Calculated properties

Formula; Symmetry; Method; Result
titanium tungsten silicide (Ti₂WSi₆); C2/m, #12; DFT (PBEsol); conventional cell volume (18 atoms) 246.7 Å³
intermetallic Ag₁₂Au₃Ga; P4/mmm, #123; r2SCAN meta-GGA; unit cell volume (16 atoms) 275.7 Å³
C₁₂H₄F₄Cl₂O₂; P1̄, #2; r²SCAN+D3(BJ); volume of the unit cell (Z = 1) 296.3 Å³
thallium molybdenum oxide (Tl₂Mo₂O₇); P1̄, #2; r²SCAN+rVV10; "conventional cell volume 358.6 Å³; number of formula units Z 2"
potassium niobium oxide (KNbO₃); R3̄, #148; r²SCAN+D3(BJ)-ATM; "unit cell volume (hexagonal axes, Z = 6) 451.2 Å³; volume per atom 15.04 Å³"
Y3AlTe6; R-3; MACE-MPA-0 (machine-learned potential); "unit-cell volume (hexagonal axes) 997.7 Å³; number of atoms in the cell 30"
titanium iron antimonide (TiFeSb); F4̄3m, #216; r2SCAN meta-GGA; unit cell volume (12 atoms) 215.8 Å³
Ca₃SiO; Pnma, #62; HSE06 hybrid DFT; "unit-cell volume (Z = 4) 417.0 Å³; volume per atom 20.85 Å³"
bismuth indium oxide (BiInO₃); R3c, #161; r2SCAN meta-GGA; "conventional cell volume (hexagonal axes) 434.9 Å³; number of atoms in the cell 30; volume per atom 14.50 Å³"
CdI2; P-3m1; rVV10; "unit cell volume (15 atoms) 548.4 Å³; volume per atom 36.56 Å³"
Mo7WCr; Fmm2; PET-OMat-S (machine-learned potential); cell volume V (36 atoms) 554.4 Å³
BaSbCl; P2₁/m, #11; r²SCAN+rVV10; "conventional cell volume 189.7 Å³; number of atoms in the cell 6"
sodium vanadium molybdenum oxide (NaVMoO₆); Cm, #8; r²SCAN+U; "volume of the unit cell 231.5 Å³; number of formula units Z 2"
TiHf₃CN₃; P3m1, #156; r2SCAN meta-GGA; "unit cell volume 90.79 Å³; number of atoms in the cell 8; volume per atom 11.35 Å³"
francium zinc arsenide (FrZnAs); P6̄m2, #187; HSE12s; "cell volume V 96.58 Å³; number of formula units Z 1"
As2TaOsO8; I-4; DFT (PBE); "unit-cell volume 272.9 Å³; number of atoms in the cell 24"
tantalum tungsten boride (TaW₃B₄); Pm, #6; DFT (PBEsol); "unit-cell volume 83.76 Å³; number of formula units Z 1; volume per atom 10.47 Å³"
mercury hafnium nitride (HgHfN₂); P3m1, #156; DFT-LDA; conventional cell volume (4 atoms) 53.75 Å³
zirconium titanium copper silicide (ZrTiCu₂Si₄); P4mm, #99; PET-OMAD-S (machine-learned potential); "unit-cell volume 113.7 Å³; number of formula units Z 1"
intermetallic BaScAu; P4/nmm, #129; PET-OMAD-S (machine-learned potential); conventional cell volume (6 atoms) 173.0 Å³
europium sulfide (Eu₃S₄); I4̄3d, #220; DFT (PBEsol); "conventional cell volume 592.5 Å³; number of atoms in the cell 28; volume per atom 21.16 Å³"
intermetallic TaRuCoAl; Pmmm, #47; PET-OMat-S (machine-learned potential); cell volume V (4 atoms) 56.34 Å³
intermetallic CaLa₂Zn₃; P4/mmm, #123; N12; "unit cell volume 152.8 Å³; number of formula units Z 1"
barium lead tin chloride (Ba₂PbSnCl₈); P4mm, #99; PET-MAD-S 1.6+D3(BJ) (machine-learned potential); "cell volume V 338.4 Å³; number of formula units Z 1"
fluorite-type Ga₂Au; -; r2SCAN meta-GGA; unit cell volume (12 atoms) 227.2 Å³
intermetallic YSc₄Pd₅; P4/mmm, #123; r2SCAN meta-GGA; volume of the conventional unit cell (10 atoms) 185.4 Å³
ordered InGa₀.₅Al₀.₅O₃; R3, #146; DFT (PBEsol); "cell volume (hexagonal axes) 318.7 Å³; number of atoms in the cell 30; volume per atom 10.62 Å³"
cesium barium cadmium sulfide (Cs₂BaCd₂S₄); C2/m, #12; SevenNet-0 (machine-learned potential); "conventional cell volume 596.4 Å³; number of atoms in the cell 18"
C₁₄H₁₆CdN₂O₆S; C2/c, #15; r²SCAN+rVV10; conventional cell volume (Z = 4) 1432 Å³
TiTa2Mo5; I4/mmm; PET-MAD-S 1.6 (machine-learned potential); cell volume V (Z = 2) 260.8 Å³
strontium copper germanide (Sr₃Cu₄Ge₄); Immm, #71; r²SCAN+rVV10; "volume of the conventional unit cell (Z = 2) 452.5 Å³; volume per atom 20.57 Å³"
W2MoO9; Cmmm; MACE-MPA-0 (machine-learned potential); "unit cell volume (Z = 2) 375.3 Å³; volume per atom 15.64 Å³"